Calculated properties

cubic CsPbBr3 (Pm-3m) was studied in DFT (LDA), where its cell volume V equals 192.3 Å³ and its number of atoms in the cell equals 5.
Cs6CaP2Te (R-3m) was studied in DFT (PBE), where its cell volume V (hexagonal axes, 30 atoms) equals 1627 Å³.